DFT results

According to HSE06+BSE, LiAsF6 [Fm-3m] has a binding energy of the lowest direct exciton of 3.780 eV, an energy of the lowest bright exciton of 5.578 eV and a refractive index at 589 nm with excitons of 1.428.
According to HSE06+BSE, PbLa2O4 [No. 227] (remark: doubtful) has a binding energy of the lowest direct exciton of 0.513 eV, an energy of the lowest bright exciton of 3.576 eV and a refractive index at 589 nm with excitons of 2.303.
At the G0W0+BSE level, K4H2ClBr [No. 10] (6 GPa) shows a binding energy of the lowest direct exciton of 1.035 eV, an energy of the lowest bright exciton of 6.205 eV and a refractive index at 589 nm with excitons of 1.714.
According to HSE06+BSE, KAg2PO4 [No. 121] has a binding energy of the lowest direct exciton of 0.705 eV and a refractive index at 589 nm with excitons of 1.891.
According to G0W0+BSE, CSe2 [No. 64] has a binding energy of the lowest direct exciton of 2.086 eV, an energy of the lowest bright exciton of 4.144 eV and a refractive index at 589 nm with excitons of 1.962.
At the HSE06+BSE level, ScZnAlO4 [No. 160] (uniaxial [0001] strain of +2.4%, laterally clamped) shows a binding energy of the lowest direct exciton of 0.479 eV, an energy of the lowest bright exciton of 4.380 eV and a refractive index at 589 nm with excitons of 2.011.
At the HSE06+BSE level, C6H6S6 [No. 14] shows a binding energy of the lowest direct exciton of 1.065 eV and an energy of the lowest bright exciton of 2.350 eV.
At the HSE06+BSE level, C2H8ClNOGe [P-1] (at 4.5 GPa) shows a binding energy of the lowest direct exciton of 1.129 eV, an energy of the lowest bright exciton of 4.704 eV and a refractive index at 589 nm with excitons of 1.877.
According to HSE06+BSE, GaSCl [Amm2] (+0.75% biaxial strain in the (001) plane) has a binding energy of the lowest direct exciton of 0.924 eV, an energy of the lowest bright exciton of 3.518 eV and a refractive index at 589 nm with excitons of 2.149.
At the HSE06+BSE level, SiS2 [No. 33] shows a binding energy of the lowest direct exciton of 0.589 eV, an energy of the lowest bright exciton of 3.845 eV and a refractive index at 589 nm with excitons of 2.465.
According to HSE06+BSE, alpha-CF4 [No. 15] (4 GPa) has a binding energy of the lowest direct exciton of 3.380 eV, an energy of the lowest bright exciton of 10.15 eV and a refractive index at 589 nm with excitons of 1.402.
At the HSE06+BSE level, Al2MoO6 [P-31m] shows a binding energy of the lowest direct exciton of 0.840 eV, an energy of the lowest bright exciton of 2.708 eV and a refractive index at 589 nm with excitons of 2.649.
According to G0W0+BSE, C4H4Br2 [No. 2] has a binding energy of the lowest direct exciton of 0.871 eV, an energy of the lowest bright exciton of 4.666 eV and a refractive index at 589 nm with excitons of 1.810.
At the HSE06+BSE level, CsKH2I4 [No. 97] shows a binding energy of the lowest direct exciton of 0.667 eV, an energy of the lowest bright exciton of 4.071 eV and a refractive index at 589 nm with excitons of 2.080.
At the HSE06+BSE level, Mg6TiO8 [No. 225] shows a binding energy of the lowest direct exciton of 2.131 eV, an energy of the lowest bright exciton of 3.560 eV and a refractive index at 589 nm with excitons of 1.849.
At the HSE06+BSE level, CsInZrF6 [C2] shows a binding energy of the lowest direct exciton of 1.604 eV, an energy of the lowest bright exciton of 3.433 eV and a refractive index at 589 nm with excitons of 1.730.
At the HSE06+BSE level, Mg5ZnO6 [No. 164] ((0001) in-plane biaxial strain of +0.75%) shows a binding energy of the lowest direct exciton of 0.670 eV and a refractive index at 589 nm with excitons of 1.896.
At the HSE06+BSE level, Fr2BaSrF6 [Fm-3m] (+2% biaxial strain in the (111) plane) shows a binding energy of the lowest direct exciton of 1.007 eV, an energy of the lowest bright exciton of 6.390 eV and a refractive index at 589 nm with excitons of 1.560.
At the HSE06+BSE level, RaGa2H6 [R3m] shows a binding energy of the lowest direct exciton of 0.760 eV, an energy of the lowest bright exciton of 2.731 eV and a refractive index at 589 nm with excitons of 2.200.
According to HSE06+BSE, Cs2SrCdCl6 [No. 225] has a binding energy of the lowest direct exciton of 0.909 eV and a refractive index at 589 nm with excitons of 1.816.
According to HSE06+BSE, Ba2HgO2Cl2 [No. 12] has a binding energy of the lowest direct exciton of 1.629 eV, an energy of the lowest bright exciton of 4.623 eV and a refractive index at 589 nm with excitons of 2.008.
According to HSE06+BSE, KGaGeO4 [No. 82] has a binding energy of the lowest direct exciton of 0.843 eV, an energy of the lowest bright exciton of 4.725 eV and a refractive index at 589 nm with excitons of 1.794.
According to HSE06+BSE, CsMgSbCl6 [No. 149] has a binding energy of the lowest direct exciton of 1.129 eV, an energy of the lowest bright exciton of 3.298 eV and a refractive index at 589 nm with excitons of 2.013.
According to HSE06+BSE, Bi2WO6 [No. 41] (6 GPa) has a binding energy of the lowest direct exciton of 0.351 eV.
At the HSE06+BSE level, CsIF2 [No. 194] shows a binding energy of the lowest direct exciton of 2.868 eV.
At the G0W0+BSE level, RbLaIn2Br6 [No. 146] (remark: doubtful) shows a binding energy of the lowest direct exciton of 0.975 eV and a refractive index at 589 nm with excitons of 1.927.
At the HSE06+BSE level, ordered Sc0.5Al0.5N [No. 156] ((11-20) biaxial strain, ε_∥ = +2%, ε_⊥ = 0) shows a binding energy of the lowest direct exciton of 0.322 eV, an energy of the lowest bright exciton of 3.956 eV and a refractive index at 589 nm with excitons of 2.553.
According to HSE06+BSE, palmierite-type Ba3Nb2O8 [No. 166] ((0001) in-plane biaxial strain of -1%) has a binding energy of the lowest direct exciton of 1.239 eV, an energy of the lowest bright exciton of 5.122 eV and a refractive index at 589 nm with excitons of 2.001.
According to HSE06+BSE, CO2 [No. 60] (2 GPa) has a binding energy of the lowest direct exciton of 4.348 eV and a refractive index at 589 nm with excitons of 1.522. As measured, CO2 (cubic) at ambient pressure has a refractive index of 1.4 (at 589 nm, solid CO2).
According to HSE06+BSE, Cd2Nb2O7 [No. 12] (lattice parameters set to Mg2Nb2O7 values) has a binding energy of the lowest direct exciton of 0.819 eV, an energy of the lowest bright exciton of 3.906 eV and a refractive index at 589 nm with excitons of 2.090.
At the G0W0+BSE level, InScB2N4 [No. 156] (lattice parameters set to InAlB2N4 values) shows a binding energy of the lowest direct exciton of 0.294 eV and an energy of the lowest bright exciton of 2.337 eV.
At the HSE06+BSE level, zircon-type HfSiO4 ((001) in-plane biaxial strain of +3%) shows a binding energy of the lowest direct exciton of 1.085 eV, an energy of the lowest bright exciton of 6.127 eV and a refractive index at 589 nm with excitons of 2.015.